r²SCAN gives BaPd2Sn (R-3m) a conventional cell volume (hexagonal axes) of 311.7 Å³, a number of atoms in the cell of 12 and a volume per atom of 25.98 Å³.
r2SCAN+D3(BJ) gives C18H16Cl2N4O2S2 (#2) a unit cell volume of 463.4 Å³, a number of atoms in the cell of 44 and a volume per atom of 10.53 Å³.
PBEsol gives ScNi2Pt2Au (#44) a conventional cell volume of 176.2 Å³, a number of atoms in the cell of 12 and a volume per atom of 14.69 Å³.
r²SCAN gives Ba(N3)F (P4/nmm) a conventional cell volume (10 atoms) of 166.1 Å³ and a volume per atom of 16.61 Å³.
Stillinger-Weber (force field) predicts that CdZn4Se3Te2 (#160) has a cell volume V (hexagonal axes) of 775.0 Å³ and a number of formula units Z of 3.
PBE gives MoGeSi (I4mm) a cell volume V (Z = 2) of 86.68 Å³.
PBEsol gives MgHfB4 (Pmmm) a unit cell volume of 57.58 Å³, a number of atoms in the cell of 6 and a volume per atom of 9.597 Å³.
MACE-MPA-0 (machine-learned potential) gives CsSrTlCl6 (P312) a cell volume of 371.0 Å³, a number of atoms in the cell of 9 and a volume per atom of 41.23 Å³.
PBE gives NbZrCrN3 (#107) (remark: not the ground state) a conventional cell volume of 130.3 Å³, a number of atoms in the cell of 12 and a volume per atom of 10.86 Å³.
r²SCAN predicts that Ca3NbN3 (Cmcm) has a conventional cell volume of 477.8 Å³ and a number of atoms in the cell of 28.
r²SCAN gives TiRuAs (#46) a unit cell volume (36 atoms) of 533.9 Å³.
SevenNet-0 (machine-learned potential) gives RbHgAlF6 (#149) a unit cell volume of 165.9 Å³, a number of formula units Z of 1 and a volume per atom of 18.44 Å³.
HSE06 gives rock-salt NiO a conventional cell volume of 72.80 Å³ and a number of atoms in the cell of 8.
r²SCAN predicts that Cd4STe3 (#12) has a unit-cell volume of 420.3 Å³ and a number of atoms in the cell of 16.
r²SCAN gives P2Te2SeS (#2) a cell volume of 349.6 Å³, a number of formula units Z of 2 and a volume per atom of 29.14 Å³.
r2SCANh gives BaYAgSe3 (#63) a cell volume of 652.6 Å³ and a number of formula units Z of 4.
PET-OMat-S (machine-learned potential) gives W8Re (I4/mmm) a unit-cell volume of 288.9 Å³ and a number of atoms in the cell of 18.
PET-MAD-S 1.6 (machine-learned potential) predicts that NbRhP (Pnma) has a volume of the conventional unit cell of 171.5 Å³ and a number of atoms in the cell of 12.
r²SCAN predicts that YSb15O24 (#6) has a unit cell volume of 722.8 Å³, a number of atoms in the cell of 40 and a volume per atom of 18.07 Å³.
HSE06 predicts that Cu2SnTe3 (#44) has a unit-cell volume (Z = 2) of 348.1 Å³ and a volume per atom of 29.00 Å³.
r²SCAN gives LaIrGe3 (#107) a unit cell volume (10 atoms) of 199.9 Å³.
r2SCAN+SOC predicts that BaCaCu (#129) has a cell volume (Z = 2) of 202.7 Å³.
r²SCAN predicts that TiTa2Al (P4/mmm) has a cell volume V of 67.76 Å³ and a number of atoms in the cell of 4.
r²SCAN predicts that CaPd6Ga12 (#166) has a cell volume V (hexagonal axes, Z = 3) of 971.3 Å³.